Computed values

ordered Cd₀.₅Zn₀.₅GeAs₂ (I-4), at 300 K; r²SCAN; lattice thermal conductivity along the a axis: 10 W/m·K; κ_L along b: 10 W/m·K; κ_ph ∥ c: 10 W/m·K